Within optB88-vdW, Sc₃Te₂Se in P-3m1 (-4.5% uniaxial strain parallel to [0001]) (remark: without LO-TO splitting) is found to have an ω_max(Γ) of 228 cm^-1.